{"formula": "MgB4 (magnesium tetraboride)", "sg": "Pnma", "xc": "DFT-r2SCAN", "cell volume V (Z = 4) [Å³]": 177.6}
{"formula": "Hg4SeS3", "sg": "P-43m", "xc": "r2SCAN+rVV10", "cell volume V [Å³]": 211.4, "number of atoms in the cell": 8}
{"formula": "Y2VO5", "sg": "Pnma", "xc": "DFT-r2SCAN", "cell volume V [Å³]": 423.0, "number of formula units Z": 4}
{"formula": "HfZr2NbO8", "sg": "P-4m2", "xc": "DFT-PBEsol", "cell volume V [Å³]": 129.9, "number of formula units Z": 1, "volume per atom [Å³]": 10.82}
{"formula": "AgAuNiSb", "sg": "P3m1", "xc": "r2SCAN-L", "cell volume V (Z = 1) [Å³]": 75.19}
{"formula": "C8H4Sb2", "sg": "P21/c", "xc": "r2SCAN+D3(BJ)", "cell volume V (28 atoms) [Å³]": 463.9, "volume per atom [Å³]": 16.57}
{"formula": "Sc3Zn2Ge", "sg": "P-3m1", "xc": "DFT (LDA)", "cell volume V [Å³]": 102.4, "number of atoms in the cell": 6, "volume per atom [Å³]": 17.06}
{"formula": "AuIn2AsTe2", "sg": "I-4m2", "xc": "BEEF-vdW", "cell volume V (12 atoms) [Å³]": 404.5}
{"formula": "Yb2(C2O4)(HPO3)2·4H2O", "sg": "P-1", "xc": "DFT-r2SCAN", "cell volume V [Å³]": 302.7, "number of formula units Z": 1, "volume per atom [Å³]": 10.09}
{"formula": "NbTe (niobium monotelluride)", "sg": "P-6m2", "xc": "DFT-HSE06", "cell volume V (2 atoms) [Å³]": 42.14}
{"formula": "Ti2NbAl5", "sg": "I4/mmm", "xc": "DFT-r2SCAN", "cell volume V (Z = 2) [Å³]": 253.5}
{"formula": "Rb2PtGe2", "sg": "P-3m1", "xc": "PET-OMat-S (machine-learned potential)", "cell volume V [Å³]": 216.8, "number of formula units Z": 1}
{"formula": "Al2GeSiO7", "sg": "Cm", "xc": "DFT-PBEsol", "cell volume V [Å³]": 231.1, "number of formula units Z": 2, "volume per atom [Å³]": 10.50}
{"formula": "LiMoO2", "sg": "Fd-3m", "xc": "r2SCAN+U", "cell volume V [Å³]": 654.1, "number of atoms in the cell": 64}
{"formula": "SrMnO3 (strontium manganite)", "sg": "P63/mmc", "xc": "DFT-r2SCAN", "cell volume V (Z = 2) [Å³]": 124.5}
{"formula": "Na5TbMo4O16", "sg": "I41/a", "xc": "DFT-r2SCAN", "cell volume V (Z = 4) [Å³]": 1473}